DFT results

| Crystal | Symmetry | Case | Method | Substitution energy [eV] |
|---|---|---|---|---|
| ordered Hg₀.₅Zn₀.₅Te | R3m, No. 160 | Au substitutional on Zn (AuZn), 1 in 7 | PBEsol | 1.1 |